Calculated properties

r2SCAN meta-GGA gives hexagonal ErHg2 (space group P6/mmm, No. 191) a unit cell volume (Z = 1) of 69.51 Å³. SG4 predicts that MgGeBi2 (space group I-42d) has a volume of the conventional unit cell of 540.8 Å³, a number of formula units Z of 4 and a volume per atom of 33.80 Å³. HSE06+D3 gives monoclinic ZrBr2I2 (space group C2/c, No. 15) a unit cell volume of 785.1 Å³ and a number of atoms in the cell of 20. DFT (PBE) predicts that sulvanite-type copper tantalum sulfide has a conventional cell volume (Z = 1) of 172.4 Å³ and a volume per atom of 21.54 Å³. DFT (PBEsol) predicts that Ag2AuIn (space group P4/mmm) has a volume of the conventional unit cell of 71.15 Å³ and a number of formula units Z of 1. PBE+U predicts that monoclinic Ba3VAlO6 (space group C2/c, No. 15) has a conventional cell volume (44 atoms) of 697.0 Å³ and a volume per atom of 15.84 Å³. r2SCAN+rVV10 predicts that Rb2NaLiSr4I12 (space group C2/m) has a unit cell volume of 3677 Å³ and a number of formula units Z of 4. DFT (PBEsol) gives monoclinic Sc8RuPtPd4Zn2 (space group C2/m, No. 12) a volume of the unit cell (32 atoms) of 555.0 Å³. r2SCAN meta-GGA predicts that tetragonal TiNb2Al2 (space group P4/mbm, No. 127) has a conventional cell volume of 170.0 Å³, a number of formula units Z of 2 and a volume per atom of 17.00 Å³. SOGGA11 predicts that tetragonal Fe6ZnSi (space group P4/mmm, No. 123) has a unit-cell volume (Z = 1) of 96.93 Å³ and a volume per atom of 12.12 Å³. PET-OMat-S (machine-learned potential) gives Rb2PdSe2 (space group Immm) a unit-cell volume of 305.1 Å³ and a number of formula units Z of 2. r2SCAN meta-GGA gives orthorhombic In2Al2PSb2As (space group Cmm2, No. 35) a unit cell volume of 447.7 Å³ and a number of formula units Z of 2. DFT (PBE) predicts that Ag2CuAl9 (space group P4/mmm) has a cell volume (12 atoms) of 196.2 Å³. PET-OMAD-S (machine-learned potential) predicts that K2AlGaSe4 (space group I-4) has a unit cell volume (16 atoms) of 451.2 Å³. r2SCAN meta-GGA predicts that monoclinic Sc3MgCo4Si4 (space group Pm, No. 6) has a unit cell volume of 171.2 Å³ and a number of formula units Z of 1. r2SCAN meta-GGA predicts that monoclinic Hf2Pd3Cu2 (space group C2/m, No. 12) has a unit-cell volume (14 atoms) of 216.7 Å³. PBE+U gives monoclinic Li4CrVO6 (space group C2/c, No. 15) a cell volume V (Z = 4) of 423.8 Å³. r2SCAN meta-GGA predicts that pyrochlore yttrium ruthenate has a cell volume V (88 atoms) of 1045 Å³. r2SCAN+rVV10 predicts that tetragonal Cs2TaSI5 (space group I4mm, No. 107) has a cell volume V (18 atoms) of 727.0 Å³ and a volume per atom of 40.39 Å³. PET-OMat-S+D3(BJ) (machine-learned potential) predicts that rhombohedral Sb2Se2Te (space group R-3m, No. 166) has a volume of the conventional unit cell (hexagonal axes, 15 atoms) of 423.0 Å³. HSE06+D3 predicts that HfS2 (space group R-3m) has a unit cell volume (hexagonal axes, Z = 3) of 208.7 Å³. r2SCAN+rVV10 predicts that Ba2SnBiP (space group P21/m) has a conventional cell volume of 381.1 Å³, a number of atoms in the cell of 10 and a volume per atom of 38.11 Å³. r2SCAN meta-GGA predicts that tetragonal Ta3Cr5 (space group P4/mmm, No. 123) has a unit-cell volume (Z = 1) of 110.6 Å³. DFT-LDA gives orthorhombic Li2InN (space group Cmcm, No. 63) (remark: doubtful: it relaxed to a cell whose proportions differ from the given one's by over 8%) a volume of the unit cell of 200.4 Å³, a number of atoms in the cell of 16 and a volume per atom of 12.52 Å³. WC predicts that InGaPBi (space group P3m1) has a unit-cell volume (4 atoms) of 113.2 Å³. DFT (PBEsol) predicts that tetragonal BaCa2PSb (space group P4mm, No. 99) has a cell volume of 183.6 Å³ and a number of atoms in the cell of 5. HSEsol gives PbTiF6 (space group Fm-3m) a unit cell volume of 633.2 Å³ and a number of atoms in the cell of 32. r2SCAN+rVV10 predicts that BaPdCl4 (space group P42/mmc) has a conventional cell volume of 375.0 Å³ and a number of atoms in the cell of 12. MACE-MPA-0 (machine-learned potential) gives monoclinic In2Al2P3Bi (space group Pm, No. 6) a volume of the unit cell of 207.6 Å³ and a number of formula units Z of 1. r2SCAN+rVV10 predicts that monoclinic CrPSe3 (space group C2/m, No. 12) has a unit cell volume of 880.8 Å³ and a number of atoms in the cell of 40. DFT (PBEsol) predicts that orthorhombic Gd2CoIr5Pt4 (space group Immm, No. 71) has a volume of the unit cell (Z = 2) of 404.7 Å³ and a volume per atom of 16.86 Å³. PET-MAD-S 1.6 (machine-learned potential) gives In3PSb2 (space group I-4m2) a cell volume V (Z = 2) of 379.5 Å³ and a volume per atom of 31.62 Å³.